Crystal	Symmetry	Functional	Result
Sr9Pb3N2	P-3m1	r2SCAN	electron count per formula unit in the interstitial region 0.42
Sb on Si(110)	-	r2SCAN	specific interface energy γi 0.514 J/m²